Calculated properties

HSE12 gives Al2In2AsSb3 in C2 (remark: doubtful: it includes the strain energy of another functional's geometry) an energy of mixing from In4AsSb3 and Al4AsSb3 in the I-42m structure of 0.310 meV/atom.